Computed values

| formula | space group | system | functional | remark | directionally averaged hole effective mass (harmonic mean) [m0] |
|---|---|---|---|---|---|
| NaC9H7O7 | P-1 | -1% uniaxial strain along [001] | r²SCAN+D3(BJ) | doubtful | 2.474 |
| GaAl2BAs4 | Pmm2, orthorhombic | - | HSEsol | - | 0.220 |
| Rb2SeCl4Br2 | I4/mmm | - | EV93 | - | 1.636 |
| Ga3ZnAsTe4 | P1, triclinic | - | AK13 | - | 0.344 |
| Ba3P2O2Se6 | P-3m1, trigonal | on the lattice of Ba3P2O2S6 | DFT (PBEsol) | doubtful | 0.443 |
| Cu2O3 | Fdd2, orthorhombic | - | r²SCAN+D4 | doubtful | 6.922 |
| ordered AgCNTe0.5Se0.5 | P3m1, trigonal | - | DFT (r2SCAN) | - | 0.484 |
| ordered In0.25Al0.75Sb0.25As0.75 | Pm, monoclinic | - | DFT (r2SCAN) | - | 0.253 |